Computed values

Q: What does HSEsol give for Zr2V3Ir (R-3m)?
A: The unit cell volume (hexagonal axes, Z = 3) is 287.3 Å³ and the volume per atom is 15.96 Å³.

Task: estimate the r²SCAN result for L10 IrTa.
Answer: cell volume (2 atoms) 31.66 Å³

Q: What does r²SCAN+D4 give for PtSe₇Ta₂ (C2/m, No. 12)?
A: The cell volume is 908.0 Å³, the number of formula units Z is 4 and the volume per atom is 22.70 Å³.

Q: What does MEAM (force field) give for PdNi4 (C2/m)?
A: The cell volume V is 118.3 Å³ and the number of formula units Z is 2.